{"formula": "ScRhGe", "sg": "Pnma", "xc": "r2SCAN", "volume of the conventional unit cell (Z = 8) [Å³]": 399.1}